Calculated properties

tetragonal Ni5GeB2 [I4/mcm] by r2SCAN => nickel 3d occupation number per atom 8.8, centre of gravity of the occupied Ni 3d states with respect to the Fermi energy -2.44 eV, germanium 4s occupation number per atom 1.4, centre of gravity of the occupied Ge 4s states with respect to the Fermi energy -10.27 eV, germanium 4p occupation number per atom 3.2, centre of gravity of the occupied Ge 4p states with respect to the Fermi energy -4.77 eV
Np4S3O [Pm-3m] by HSE06 => magnetic moment per atom 2.15 μ_B/atom
monoclinic YZrGe2 [P21/m] by r2SCAN => mean atomic volume 20.6 Å³/atom
NaGdMgWO6 [P21] by r2SCAN and HSE06 => effective e33 along the optimum direction 0.75 C m⁻², maximum longitudinal piezoelectric coefficient d33* 3.3 pC/N, largest piezoelectric shear constant d 6.4 pC/N, absolute hydrostatic piezoelectric constant dh 3.9 pC/N, maximum longitudinal piezoelectric voltage coefficient 23.5 mV m/N, maximum thickness-mode electromechanical coupling coefficient k_t² 1.6 %
amorphous Sb40In12Te27Se21 by r2SCAN+rVV10 (remark: a learned potential made the glass) => mass density (ρ) 5.768 g cm⁻³, E-modulus 24.511 GPa, average coordination number 2.927, avg. bond length 2.820 Å, per-atom formation energy -0.126 eV per atom
trigonal WPbS2Se2 [P3m1] by SCAN => density of states within about 0.2 eV of the Fermi energy 0.339 states/eV per atom
monoclinic LiCaPuF8 [C2] by r2SCAN+U => electric field gradient (EFG) Vzz at lithium nuclei -0.055 ×10²¹ V/m², quadrupole asymmetry parameter for lithium 0.70, unsigned quadrupole coupling constant (QCC) of Li 0.053 MHz, frequency of the uppermost Li NQR line 0.029 MHz, electric field gradient (EFG) Vzz at calcium nuclei 1.75 ×10²¹ V/m², quadrupole asymmetry parameter for calcium 0.08
Ti2Ru3Sb2 [R3m], at 300 K by r2SCAN => 50% thermal conductivity accumulation frequency 76 1/cm, 90% thermal conductivity accumulation frequency 157 1/cm
orthorhombic RhPtB [Pmn21] by r2SCAN => density of electronic states at εF 0.33 per eV per atom
monoclinic Sr3P3N7 [P2/c], hole carriers by r2SCAN + SOC => S at carrier concentration 1e+18 cm⁻³ and T = 900 K 756 μV/K, S at carrier concentration 1e+19 cm⁻³ and T = 900 K 558 μV/K, S at carrier concentration 1e+20 cm⁻³ and T = 900 K 359 μV/K, S at carrier concentration 1e+21 cm⁻³ and T = 900 K 162 μV/K
Bi2Te2S [P-1], neutral Te-on-Bi antisite (6-fold site), 30-atom cell by HSE06 (remark: doubtful) => net μ_spin per cell 0.250 μB, largest local spin magnetic moment μ_spin 0.054 μB
akimotoite (MgSiO3) [R-3], at 600 K by r2SCAN => a-axis lattice thermal conductivity of a single 100 nm grain 10 W/(m·K), b-axis κph within one 100 nm crystallite 10 W/(m·K), intragranular κ_lat along the c axis (grain size 100 nm) 6.7 W/(m·K)
hexagonal La6ZnSb2 [P-62m], neutral V(Zn), Zn-rich by r2SCAN+rVV10 => unrelaxed defect formation energy 1.69 eV
triclinic FeTiF6 [P-1] by r2SCAN+U => average net Bader charge per Fe atom 1.67 e, average net Bader charge per Ti atom 2.60 e, average net Bader charge per F atom -0.71 e
hexagonal Al2C [P63/mmc] by WC => density of states within about 0.2 eV of the Fermi energy 0.061 states/eV per atom
tetragonal ordered Mg0.125Cd0.75Zn0.125S [P-42m] by HSE06 => lattice parameter along the a axis 5.798 Å, cell length c 11.61 Å, calculated density 4.345 g cm⁻³, average nearest-neighbor distance ⟨dNN⟩ 2.463 Å, shortest S–neighbor distance in the first coordination shell 2.372 Å, maximum first-shell S–neighbour separation r_max 2.549 Å
monoclinic C12H8CuN4O2 [P21] by r2SCAN+rVV10 => magnetization 0.041 T
tetragonal Zr3GeO8 [I-42m] by G0W0 from r2SCAN => G0W0 Fermi surface complexity factor for holes 1.6, single-shot GW effective mass of holes in the lightest direction 2.57 mₑ, G₀W₀ quasiparticle hole mass in the direction of largest mass 2.73 mₑ, assured Nv*K* for holes from single-shot GW 1.6, assured G0W0 hole DOS effective mass 3.62 mₑ
chalcopyrite copper indium telluride (110)/silicon carbide (110) [F-43m] junction by r2SCAN+rVV10 => W_sep 1.53 J/m^2, shortest interatomic distance across the interface 1.95 Å, interface dipole Δ -0.71 eV
ordered Hf0.5Zr0.5O2 [Pc], Ga(Hf)–Y(Zr) center, an ordered alloy by HSE06 (remark: the host may rearrange around Ga_Hf–Y_Zr(+2); shallow levels aren't counted) => maximum stable charge 2 e
monoclinic Ta12WO33 [C2], hole carriers by HSE06 + SOC (remark: The holes are so heavy that they may hop rather than move in bands, which the calculation assumes) => S at carrier concentration 1e+18 cm⁻³ and T = 900 K 731 μV/K, S at carrier concentration 1e+19 cm⁻³ and T = 900 K 533 μV/K, S at carrier concentration 1e+20 cm⁻³ and T = 900 K 332 μV/K, S at carrier concentration 1e+21 cm⁻³ and T = 900 K 111 μV/K
rhombohedral Cs2AgGa3F12 [R-3m] by r2SCAN => cesium 5p occupation number per atom 5.9, occupied Cs 5p band centre relative to the VBM -6.73 eV, silver 4d occupation number per atom 10, occupied Ag 4d band centre relative to the VBM -0.51 eV, gallium 4s occupation number per atom 0.4, occupied Ga 4s band centre relative to the VBM -7.79 eV
orthorhombic ZrZnGa6 [Cmmm] by r2SCAN => mean atomic volume 17.3 Å³/atom
Mg2NbIr5B2 [P4/mbm] by r2SCAN => optical dielectric constant (real part, 633 nm) 8.7, ε2 at 633 nm 21
Sr4MgSi2N6 [Fddd] by r2SCAN => u_rms(Sr) along a at 298 K 0.095 Å, rms displacement of Sr along the b axis at 298 K 0.080 Å, rms displacement of Sr along c at 298 K 0.087 Å, u_rms(Mg) along a at 298 K 0.070 Å, rms displacement of Mg along the b axis at 298 K 0.097 Å, rms displacement of Mg along c at 298 K 0.078 Å
monoclinic NaBiS2 (sodium bismuth sulfide) [Pm] by AK13 (remark: doubtful) => average ε∞ 10.11, static refractive index n(0) averaged over directions 3.180
tetragonal Y2TaRh4Ge3 [P-4m2] by r2SCAN => volume-specific absorption cross-section σ_abs/V of a small sphere in H₂O (400–700 nm) 14 μm²/μm³, volume-specific absorption cross-section σ_abs/V of a small sphere in H₂O (700–1350 nm) 5.7 μm²/μm³
orthorhombic Ba6ZnSnO2 [Pmma] by r2SCAN => mean atomic volume 32.6 Å³/atom
monoclinic CrPO4·H2O [C2/c] by r2SCAN+U => convex hull distance ΔE_hull 0.0 meV per atom, calculated density 3.29 g cm⁻³
Mg2In2SeS4 [P-3m1], at 300 K by r2SCAN+rVV10 => 50% thermal conductivity accumulation frequency 61 1/cm, 90% thermal conductivity accumulation frequency 104 1/cm
La3Ga3Al [C2/m] by r2SCAN => mean La Bader volume 26.3 Å^3, mean Ga Bader volume 28.8 Å^3, mean Al Bader volume 17.2 Å^3
monoclinic LiNb3O8 (lithium triniobate) [P21/c], at 300 K by r2SCAN => 50% thermal conductivity accumulation frequency 57 1/cm, 90% thermal conductivity accumulation frequency 145 1/cm